r²SCAN predicts that Ca3Zr3WN8 (space group R-3m) has a m*_DOS (electrons) of 0.37 m_e, a Nc at 300 K of 5.6e+18 cm⁻³, a CB1–CB2 separation of 0.52 eV, an effective mass of holes of 0.58 m_e, a hole density-of-states effective mass of 1.1 m_e and a NV (300 K) of 2.9e+19 cm⁻³.
GGA-PBEsol gives MgCoGe (space group P4/nmm) an atomic volume of 15.1 Å^3/atom.
r²SCAN predicts that V4YGd3O16 (space group C222) has an electron effective mass along the a axis of 1.0 m_e, a me*[010] of 1.4 m_e and an electron effective mass along c of 1.4 m_e.
r²SCAN+rVV10 gives SnCuYSe3 (space group P21/m) a Vzz(Y) of -1.49 ×10²¹ V/m², a quadrupole asymmetry parameter for yttrium of 0.21, a Vzz(Cu) of 1.65 ×10²¹ V/m², a quadrupole asymmetry parameter for copper of 0.05, a modulus of the copper nuclear quadrupole coupling e²Qq/h of 8.77 MHz and a highest ν_NQR(Cu) of 4.39 MHz.
HSE gives the ZnSe(110) [F-43m]/AlGaAs2(100) [P-4m2] [zincblende (110)] heterojunction, coincidence cell 3 (remark: this method missed its lab check) a valence-band edge of ZnSe above that of AlGaAs2 of -0.82 eV and a conduction-band edge of ZnSe above that of AlGaAs2 of -0.24 eV.
r²SCAN+rVV10 predicts that Pd2N2F3 (space group C2/m) has a Vzz(N) of -5.56 ×10²¹ V/m², a quadrupole asymmetry parameter for nitrogen of 0.12, a modulus of the nitrogen nuclear quadrupole coupling e²Qq/h of 2.75 MHz and a highest ν_NQR(N) of 2.14 MHz.
r²SCAN predicts that ordered Zr0.25Ti0.75Sb0.5As0.5 (space group P3m1) has a ρλ along the worst axis of 49.5 ×10⁻¹⁶ Ω m².
r²SCAN shifted to the HSE06 gap predicts that K2UW2O10 (space group Pnma) has a real part of the refractive index for E ∥ a at 589 nm of 1.97, an index of refraction for b-polarized light (589 nm) of 2.00 and a refractive index nc at 589 nm of 2.01.
r²SCAN predicts that ordered Cd0.5Zn0.5In2O4 (space group R3m) has a cell parameter a of 6.459 angstrom and a c of 15.42 angstrom.
PET-OMAD-S (machine-learned potential) gives CsLiZnTe2 (space group I-4m2) a polycrystalline shear modulus in the Voigt-Reuss-Hill approximation of 14.35 GPa, an E_Hill of 35.15 GPa, a C11 of 47.04 GPa, a C12 of 7.42 GPa, a C13 of 13.09 GPa and a C33 of 31.79 GPa.
r²SCAN predicts that Pd8Ge2Si (space group C2/m) has a D(EF) of 0.33 per eV per atom.
r²SCAN+rVV10 gives the Fe_Mo defect in Co6MoNb (space group Pmm2) (1 in every 4 substituted) (remark: doubtful: it includes the strain energy of another functional's geometry) a ΔE_sub of 0.04 eV.
r²SCAN+U gives Ni5P6TeO24 (space group R3) a bulk elastic modulus of 116 GPa.
r²SCAN with HSE06 band edges gives a vanadium-on-Mg antisite defect in VMgBiO5 (space group P21/c) (remark: further charges may be stable) an unpaired-spin count for q = +3 of 0.00, an unpaired-spin count for q = +2 of 1, an unpaired-spin count for q = +1 of 2 and an unpaired-spin count for q = 0 of 3.
r²SCAN predicts that a (100)-oriented AuPt4Ca surface (space group F-43m) (terminated by a half layer of Au, with 2 Pt beneath) has a work function of 5.08 eV.
r²SCAN gives Ca3TeO4Br2 (space group Amm2) a me* of 0.92 m_e.